DFT results

Compound, Space group, Theory, Result
orthorhombic La4Co3Ni, No. 25, r²SCAN, energy above hull 100 meV/atom; cohesive energy 4.34 eV/atom; states at Fermi level 0.67 per eV per atom; unenhanced Sommerfeld coefficient 12.64 mJ/(mol K²); density 6.71 g/cm³
trigonal LiAc6Si2S14, No. 143, r2SCAN+rVV10, energy above hull 50 meV/atom; cohesive energy 5.37 eV/atom; states at Fermi level 0.47 per eV per atom; unenhanced Sommerfeld coefficient 25.8 mJ/(mol K²); density 5.41 g/cm³; formation energy with spin-orbit coupling -2.008 eV/atom
tetragonal CaPt4Ga2, No. 136, r²SCAN, energy above hull 29 meV/atom; cohesive energy 5.18 eV/atom; states at Fermi level 0.37 per eV per atom; unenhanced Sommerfeld coefficient 6.09 mJ/(mol K²); density 13.24 g/cm³; formation energy with spin-orbit coupling -0.797 eV/atom
orthorhombic CaPd5P2, No. 71, r²SCAN, energy above hull 47 meV/atom; cohesive energy 4.39 eV/atom; states at Fermi level 0.61 per eV per atom; unenhanced Sommerfeld coefficient 11.52 mJ/(mol K²); density 8.01 g/cm³
tetragonal ScMnCuSi2, No. 119, r²SCAN, energy above hull 63 meV/atom; cohesive energy 4.61 eV/atom; states at Fermi level 0.50 per eV per atom; unenhanced Sommerfeld coefficient 5.85 mJ/(mol K²); density 4.84 g/cm³
Ba6Ag3N, P21/c, r²SCAN, energy above hull 65 meV/atom; cohesive energy 2.84 eV/atom; states at Fermi level 0.66 per eV per atom; unenhanced Sommerfeld coefficient 15.7 mJ/(mol K²); density 4.99 g/cm³
tetragonal Ba2RhPd3Sn4, No. 115, r²SCAN, energy above hull 13 meV/atom; cohesive energy 4.20 eV/atom; states at Fermi level 0.57 per eV per atom; unenhanced Sommerfeld coefficient 13.5 mJ/(mol K²); density 8.02 g/cm³; formation energy with spin-orbit coupling -0.714 eV/atom
Rh7Ge, Fm-3m, r²SCAN, energy above hull 36 meV/atom; cohesive energy 5.38 eV/atom; states at Fermi level 0.87 per eV per atom; unenhanced Sommerfeld coefficient 16.32 mJ/(mol K²); density 11.96 g/cm³
tetragonal Pt5Ag4, No. 139, r²SCAN, energy above hull 73 meV/atom; cohesive energy 4.43 eV/atom; states at Fermi level 0.44 per eV per atom; unenhanced Sommerfeld coefficient 9.27 mJ/(mol K²); density 16.25 g/cm³; formation energy with spin-orbit coupling 0.015 eV/atom
tetragonal HfZr4Ge4, No. 92, r²SCAN, energy above hull 1 meV/atom; cohesive energy 5.86 eV/atom; states at Fermi level 0.60 per eV per atom; unenhanced Sommerfeld coefficient 12.60 mJ/(mol K²); density 8.03 g/cm³; formation energy with spin-orbit coupling -0.899 eV/atom
cubic ZrPdZnAl, No. 216, r²SCAN, energy above hull 73 meV/atom; cohesive energy 4.31 eV/atom; states at Fermi level 0.32 per eV per atom; unenhanced Sommerfeld coefficient 3.04 mJ/(mol K²); density 7.34 g/cm³
In2Ta2NbSe6, R32, r²SCAN, energy above hull 7 meV/atom; cohesive energy 4.68 eV/atom; states at Fermi level 0.30 per eV per atom; unenhanced Sommerfeld coefficient 7.7 mJ/(mol K²); density 7.08 g/cm³; formation energy with spin-orbit coupling -0.825 eV/atom
CoNi2Rh, Pmm2, r²SCAN, energy above hull 37 meV/atom; cohesive energy 4.85 eV/atom; states at Fermi level 1.00 per eV per atom; unenhanced Sommerfeld coefficient 9.48 mJ/(mol K²); density 10.01 g/cm³
LaCoNi, Imma, r²SCAN, energy above hull 88 meV/atom; cohesive energy 4.52 eV/atom; states at Fermi level 0.48 per eV per atom; unenhanced Sommerfeld coefficient 3.42 mJ/(mol K²); density 8.61 g/cm³
Hf2TiNiIr2Al3, Amm2, r²SCAN, energy above hull 21 meV/atom; cohesive energy 6.11 eV/atom; states at Fermi level 0.20 per eV per atom; unenhanced Sommerfeld coefficient 4.14 mJ/(mol K²); density 10.8 g/cm³; formation energy with spin-orbit coupling -0.878 eV/atom
monoclinic Li2Cu2HfTe4, No. 12, r2SCAN+rVV10, energy above hull 66 meV/atom; cohesive energy 3.83 eV/atom; states at Fermi level 0.10 per eV per atom; unenhanced Sommerfeld coefficient 2.16 mJ/(mol K²); density 6.52 g/cm³; formation energy with spin-orbit coupling -0.684 eV/atom